Computed values

[DFT-PBEsol] trigonal Al3 As1 P3 Sb2 Tl3 [No. 157]: unit-cell volume = 323.9 Å³, number of atoms in the cell = 12, volume per atom = 26.99 Å³
[DFT-PBEsol] trigonal C4 Nb1 Si2 W1 [No. 156]: unit-cell volume = 93.82 Å³, number of atoms in the cell = 8
[DFT-r2SCAN] orthorhombic Ge1 O2 [No. 56]: unit-cell volume = 385.5 Å³, number of formula units Z = 8, volume per atom = 16.06 Å³
[SOGGA] monoclinic Hg4 Mg2 S1 Se5 [No. 8]: unit-cell volume (Z = 2) = 649.0 Å³, volume per atom = 27.04 Å³
[DFT-r2SCAN] AlWO4F [C2/c]: unit-cell volume (Z = 4) = 376.0 Å³, volume per atom = 13.43 Å³
[r²SCAN-L] tetragonal Au1 Zr1 [No. 129]: unit-cell volume (4 atoms) = 80.68 Å³
[PET-OMAD-S+D3(BJ) (machine-learned potential)] rock-salt SrS [Fm-3m]: unit-cell volume (8 atoms) = 204.9 Å³, volume per atom = 25.61 Å³
[DFT-r2SCAN] orthorhombic In1 Sn3 Ti12 [No. 47]: unit-cell volume (16 atoms) = 293.3 Å³, volume per atom = 18.33 Å³
[DFT-r2SCAN] orthorhombic Hg1 Rb1 Te3 Y1 [No. 63]: unit-cell volume = 869.3 Å³, number of formula units Z = 4, volume per atom = 36.22 Å³
[DFT-PBEsol] orthorhombic Ca1 Ir1 Ni1 [No. 74]: unit-cell volume (Z = 4) = 193.0 Å³
[DFT-r2SCAN] cubic ScB12: unit-cell volume = 405.1 Å³, number of atoms in the cell = 52, volume per atom = 7.790 Å³
[EAM (force field)] monoclinic Cu4 Pd1 [No. 12]: unit-cell volume = 125.5 Å³, number of atoms in the cell = 10
[PET-MAD-S 1.6+D3(BJ) (machine-learned potential)] trigonal As1 Ga2 P1 [No. 156]: unit-cell volume = 84.68 Å³, number of formula units Z = 1
[DFT-r2SCAN] orthorhombic Fe1 Mn3 Zr2 [No. 40]: unit-cell volume = 385.0 Å³, number of formula units Z = 4
[DFT-PBEsol] tetragonal F1 Lu3 Si2 [No. 115]: unit-cell volume (6 atoms) = 125.7 Å³, volume per atom = 20.95 Å³
[PBE+D3] cubic Ga1 In3 Sb4 [No. 215]: unit-cell volume = 274.2 Å³, number of formula units Z = 1
[DFT-r2SCAN] tetragonal Li4 O4 Si1 [No. 84]: unit-cell volume (36 atoms) = 352.1 Å³
[DFT-r2SCAN] orthorhombic Ag1 S1 Sc1 Se2 Sr1 [No. 63]: unit-cell volume = 553.8 Å³, number of atoms in the cell = 24
[DFT-PBEsol] rhombohedral LaOF [R-3m]: unit-cell volume (hexagonal axes) = 279.3 Å³, number of atoms in the cell = 18
[MACE-MPA-0 (machine-learned potential)] orthorhombic Al5 Co6 Ge1 [No. 65]: unit-cell volume (Z = 2) = 278.0 Å³
[DFT-r2SCAN] orthorhombic As1 Be1 P1 [No. 33]: unit-cell volume = 215.9 Å³, number of atoms in the cell = 12, volume per atom = 17.99 Å³
[TM] cubic Al6 Cu1 Rh1 [No. 225]: unit-cell volume = 458.6 Å³, number of atoms in the cell = 32
[rVV10] rhombohedral Se1 Te2 [No. 160]: unit-cell volume (hexagonal axes) = 289.0 Å³, number of formula units Z = 3
[DFT-PBEsol] orthorhombic K2 Li2 Sn1 Te4 [No. 42]: unit-cell volume (36 atoms) = 1104 Å³
[SevenNet-0 (machine-learned potential)] cubic LaScO3: unit-cell volume = 67.77 Å³, number of atoms in the cell = 5, volume per atom = 13.55 Å³
[DFT-PBEsol] monoclinic H8 Pb8 Se1 Te3 [No. 12]: unit-cell volume (40 atoms) = 774.7 Å³
[DFT-r2SCAN] monoclinic Cd1 Mg3 Te6 Zn2 [No. 8]: unit-cell volume (Z = 2) = 773.2 Å³
[PET-MAD-S 1.6 (machine-learned potential)] tetragonal Cu1 Mo2 Ti1 [No. 99]: unit-cell volume = 59.36 Å³, number of atoms in the cell = 4
[vdW-DF2] triclinic Al1 In1 Li2 S3 Se1 [No. 1]: unit-cell volume = 189.7 Å³, number of formula units Z = 1, volume per atom = 23.71 Å³
[DFT-HSE06] orthorhombic Cu1 K1 O1 [No. 63]: unit-cell volume (Z = 4) = 264.4 Å³, volume per atom = 22.03 Å³
[DFT-HSE06] hexagonal Ga2 O1 [No. 186]: unit-cell volume (Z = 2) = 105.9 Å³, volume per atom = 17.65 Å³
[DFT-PBEsol] FeB-type MnB [Pnma]: unit-cell volume = 64.72 Å³, number of formula units Z = 4